DFT results

Task: estimate the SevenNet-0 (machine-learned potential) result for orthorhombic Ti<sub>2</sub>Ru<sub>3</sub>IrCo<sub>2</sub> intermetallic in #25 (remark: doubtful: it relaxed to a cell whose proportions differ from the given one's by over 8%).
Answer: cell volume (8 atoms) 108.0 Å³